Simulation summary

DFT (r2SCAN) run on orthorhombic CuSnZnZr (space group No. 47) finished: Fermi-level DOS projected onto Zr 4d orbitals (per eV per Zr atom) = 0.87, Fermi-level DOS projected onto Cu 3d orbitals (per eV per Cu atom) = 0.096, Fermi-level DOS projected onto Zn 3d orbitals (per eV per Zn atom) = 0.009, Fermi-level DOS projected onto Sn 5s orbitals (per eV per Sn atom) = 0.003, Fermi-level DOS projected onto Sn 5p orbitals (per eV per Sn atom) = 0.12